{"formula": "Ag3Ge3P6Sn2", "sg": "I-43m", "xc": "r2SCAN", "EFG tensor eigenvalue V_zz for Ag [×10²¹ V/m²]": 6.86, "quadrupole asymmetry parameter for silver": 0.75, "EFG tensor eigenvalue V_zz for Sn [×10²¹ V/m²]": -13.2, "quadrupole asymmetry parameter for tin": 0.00, "EFG tensor eigenvalue V_zz for Ge [×10²¹ V/m²]": 0.113, "quadrupole asymmetry parameter for germanium": 0.00}
{"formula": "Mn3Mo2Si", "sg": "R-3m", "xc": "r2SCAN", "EFG tensor eigenvalue V_zz for Mo [×10²¹ V/m²]": -3.38, "quadrupole asymmetry parameter for molybdenum": 0.43, "Mo NQCC (absolute value) [MHz]": 1.80, "highest Mo NQR frequency [MHz]": 0.522, "EFG tensor eigenvalue V_zz for Mn [×10²¹ V/m²]": -2.60, "quadrupole asymmetry parameter for manganese": 0.77}
{"formula": "Au3Ba2Si", "sg": "Pmm2", "xc": "r2SCAN", "EFG tensor eigenvalue V_zz for Si [×10²¹ V/m²]": -1.63, "quadrupole asymmetry parameter for silicon": 0.60}
{"formula": "CoMg6Te2", "sg": "P-62m", "xc": "r2SCAN", "EFG tensor eigenvalue V_zz for Co [×10²¹ V/m²]": 2.60, "quadrupole asymmetry parameter for cobalt": 0.00, "Co NQCC (absolute value) [MHz]": 26.4, "highest Co NQR frequency [MHz]": 5.67, "EFG tensor eigenvalue V_zz for Te [×10²¹ V/m²]": -11.0, "quadrupole asymmetry parameter for tellurium": 0.00}